Simulation summary

Crystal; Space group; Functional; Remark; Result
orthorhombic YGaN₂; Pmma, orthorhombic; DFT (r2SCAN); -; unit cell volume (Z = 2) 113.0 Å³
monoclinic In₄AlGa₃P₆As₂; Pm, monoclinic; MACE-MPA-0+D3(BJ) (machine-learned potential); -; "volume of the conventional unit cell 378.0 Å³; number of formula units Z 1"
MnP-type nickel germanide; -; SevenNet-0 (machine-learned potential); -; "cell volume 109.2 Å³; number of formula units Z 4"
orthorhombic YAlO₃ (yttrium orthoaluminate); Pnma, orthorhombic; DFT (r2SCAN); -; "unit cell volume 203.6 Å³; number of atoms in the cell 20"
CsVO2; P4/mmm; MACE-MPA-0 (machine-learned potential); not the ground state; volume of the conventional unit cell (Z = 1) 75.13 Å³
orthorhombic MgGeSe₃; Pnma, orthorhombic; DFT (r2SCAN); -; "volume of the unit cell 437.0 Å³; number of formula units Z 4"
monoclinic NaLiTaNbO₆; C2, monoclinic; DFT (PBE); -; "cell volume 267.5 Å³; number of formula units Z 2"
L10 NiFe; -; CHGNet 0.3.0 (machine-learned potential); -; unit-cell volume (2 atoms) 22.38 Å³
trigonal CsK₃Na₂Sb₂; P3m1, trigonal; r2SCAN+rVV10; -; unit cell volume (8 atoms) 312.1 Å³
rhombohedral ScAlInGaO₆; R3, rhombohedral; SevenNet-l3i5 (machine-learned potential); -; "cell volume V (hexagonal axes) 327.3 Å³; number of formula units Z 3"
orthorhombic HgAs₂; Fmmm, orthorhombic; PET-OMat-S (machine-learned potential); -; "unit cell volume 322.2 Å³; number of formula units Z 4; volume per atom 26.85 Å³"
LiAl2SbTe2; Cmc21; r2SCAN+rVV10; -; cell volume V (24 atoms) 708.2 Å³
ZnBiP; I212121; DFT (LDA); -; conventional cell volume (12 atoms) 268.9 Å³
tetragonal Y₅Cu₂Bi; I4/mcm, tetragonal; DFT (r2SCAN); -; unit-cell volume (32 atoms) 827.8 Å³
tetragonal SrFeCoP₂; I4̄m2, tetragonal; DFT (PBEsol); -; unit-cell volume (Z = 2) 158.5 Å³
monoclinic In₂PSb; Cm, monoclinic; SCAN+rVV10; -; unit-cell volume (16 atoms) 472.6 Å³
Zn(OH)2·3H2O; Cc; r2SCAN+rVV10; -; "volume of the conventional unit cell 403.2 Å³; number of atoms in the cell 56"
BaRh4Sb12; Im-3; DFT (r2SCAN); -; "volume of the unit cell 835.0 Å³; number of atoms in the cell 34"
trigonal Rb₂PdH₃Br₃; P31m, trigonal; DFT (r2SCAN); -; "unit cell volume 227.2 Å³; number of atoms in the cell 9"
CoPd5; C2/m; DFT (PBEsol); -; unit cell volume (Z = 2) 168.1 Å³
orthorhombic Sn₂Ge₄SiC; Fmm2, orthorhombic; HSE03; -; "unit-cell volume (32 atoms) 701.5 Å³; volume per atom 21.92 Å³"
Ti5Pt3Ni2Ge5; C2; SOGGA; -; "conventional cell volume (Z = 2) 483.1 Å³; volume per atom 16.10 Å³"
cubic CdIn₆SnP₈; F4̄3m, cubic; r2SCAN+rVV10; -; "unit cell volume (64 atoms) 1631 Å³; volume per atom 25.48 Å³"
rhombohedral CoPdSi₄; R3̄m, rhombohedral; PET-OMat-S (machine-learned potential); -; "unit cell volume (hexagonal axes, Z = 3) 259.4 Å³; volume per atom 14.41 Å³"
Al2GaSb2As; I4mm; PET-OMAD-S (machine-learned potential); -; "volume of the conventional unit cell 258.4 Å³; number of formula units Z 2; volume per atom 21.53 Å³"
Si2Ge; P43212; GFN1-xTB (tight binding); -; "conventional cell volume 251.5 Å³; number of atoms in the cell 12"
Pd3Au3In; R-3m; DFT (r2SCAN); -; "cell volume V (hexagonal axes, Z = 3) 381.8 Å³; volume per atom 18.18 Å³"
monoclinic LaYCo₄P₄; C2/m, monoclinic; DFT (PBE); -; "unit cell volume 294.2 Å³; number of formula units Z 2"
InGa5As5Sb; P3m1; DFT (r2SCAN); -; "volume of the unit cell 296.9 Å³; number of formula units Z 1"
tetragonal Cs₄Rb₂Se₃; P4₂/mnm, tetragonal; DFT (PBE); -; "cell volume 1066 Å³; number of atoms in the cell 18"
tetragonal Ba₄PtAs; I4/mcm, tetragonal; DFT (r2SCAN); -; volume of the conventional unit cell (24 atoms) 954.2 Å³
rhombohedral Hf₃Co₈Cu; R3m, rhombohedral; DFT (PBEsol); -; conventional cell volume (hexagonal axes, 36 atoms) 448.9 Å³